* KFeBr3 (Pnma): r²SCAN+U+rVV10 unit cell volume (20 atoms) 544.4 Å³
* Hf2BN (Cmcm): r²SCAN unit cell volume (16 atoms) 196.3 Å³
* hR24-tungsten triboride: LDA unit cell volume (hexagonal axes, Z = 6) 215.0 Å³
* Ta4Pd5Pt (Cmmm, #65): MS0 unit cell volume (20 atoms) 310.2 Å³, volume per atom 15.51 Å³
* Ag6SnSb (P-6m2, #187): GGA-PBEsol unit cell volume 147.1 Å³, number of atoms in the cell 8, volume per atom 18.39 Å³
* Cu3SbS4 (P-43m, #215): HSE unit cell volume (8 atoms) 157.3 Å³, volume per atom 19.66 Å³
* In4PAsSb2 (Pmm2, #25): MS1 unit cell volume (8 atoms) 248.8 Å³
* α-cristobalite silicon dioxide: r²SCAN unit cell volume 172.6 Å³, number of formula units Z 4, volume per atom 14.39 Å³
* RbKI3 (Cm, #8): r²SCAN+rVV10 unit cell volume 466.9 Å³, number of atoms in the cell 10
* Ag3SbS2Te2 (C2, #5): PET-OMAD-S (machine-learned potential) unit cell volume 434.1 Å³, number of atoms in the cell 16
* MgGeF4 (C2, #5): r²SCAN+rVV10 unit cell volume 328.3 Å³, number of formula units Z 4
* CsScS2 (P6_3/mmc, #194): r²SCAN+D3(BJ)+SOC unit cell volume (8 atoms) 203.4 Å³
* Y2ScCu15 (P6/mmm): r²SCAN unit cell volume 256.5 Å³, number of formula units Z 1
* MgHfPtPd (F-43m, #216): r²SCAN unit cell volume (Z = 4) 271.1 Å³, volume per atom 16.94 Å³
* Ge2Ga2Se5 (P-3m1, #164): optB88-vdW unit cell volume 208.6 Å³, number of formula units Z 1
* ErZnF5 (Immm, #71): r²SCAN unit cell volume (Z = 4) 321.2 Å³